DFT results

We ran r2SCAN+rVV10 on Ba2Ga2SrZn2 (space group R-3m, rhombohedral) and found that its quadrupole asymmetry parameter for zinc is 0.00, its magnitude of CQ(Zn) is 26.3 MHz and its highest NQR transition frequency for Zn is 7.90 MHz.

We ran DFT (r2SCAN) on IrMgSiZn (space group P-3m1, trigonal) and found that its quadrupole asymmetry parameter for silicon is 0.00.

When CNO2Y4 (space group I4/mmm, tetragonal) is calculated with DFT (r2SCAN), the quadrupole asymmetry parameter for nitrogen is 0.00, the magnitude of CQ(N) is 0.360 MHz and the highest NQR transition frequency for N is 0.270 MHz.

When Ba2KO (space group Cmme, orthorhombic) is calculated with r2SCAN+rVV10, the quadrupole asymmetry parameter for oxygen is 0.16.

We ran r2SCAN+rVV10 on ordered Ga0.5Al0.5Bi (space group I-42d, tetragonal) and found that its quadrupole asymmetry parameter for bismuth is 0.98, its magnitude of CQ(Bi) is 128 MHz and its highest NQR transition frequency for Bi is 19.5 MHz.

When La3Mg2Pd3 (space group P63/mcm, hexagonal) is calculated with DFT (r2SCAN), the quadrupole asymmetry parameter for palladium is 0.12, the magnitude of CQ(Pd) is 196 MHz and the highest NQR transition frequency for Pd is 58.7 MHz.

When Au3O12Sc4Sr (space group Im-3, cubic) is calculated with DFT (r2SCAN), the quadrupole asymmetry parameter for oxygen is 0.03, the magnitude of CQ(O) is 7.17 MHz and the highest NQR transition frequency for O is 2.15 MHz.

We ran DFT (r2SCAN) on Eu-151 Moessbauer spectrometry of Al12Eu2Mn5 (space group R-3m, rhombohedral) and found that its quadrupole asymmetry parameter for europium is 0.00.

When AgCaGe2Ni (space group I-4m2, tetragonal) is calculated with DFT (r2SCAN), the quadrupole asymmetry parameter for silver is 0.00, the principal component of the electric field gradient at the germanium site is 4.87 ×10²¹ V/m², the quadrupole asymmetry parameter for germanium is 0.58, the magnitude of CQ(Ge) is 23.1 MHz and the highest NQR transition frequency for Ge is 3.74 MHz.

We ran DFT (r2SCAN) on LiTiVSe4 (space group Cm) and found that its quadrupole asymmetry parameter for vanadium is 0.31, its magnitude of CQ(V) is 7.51 MHz and its highest NQR transition frequency for V is 1.59 MHz.

When NbPt2V (space group P4/mmm, tetragonal) is calculated with DFT (r2SCAN), the quadrupole asymmetry parameter for niobium is 0.00, the principal component of the electric field gradient at the vanadium site is 3.20 ×10²¹ V/m² and the quadrupole asymmetry parameter for vanadium is 0.00.

We ran DFT (r2SCAN) on KNa3O12Pa4 (space group Im-3, cubic) and found that its quadrupole asymmetry parameter for protactinium is 0.00, its principal component of the electric field gradient at the oxygen site is -0.126 ×10²¹ V/m², its quadrupole asymmetry parameter for oxygen is 0.07, its magnitude of CQ(O) is 0.078 MHz and its highest NQR transition frequency for O is 0.023 MHz.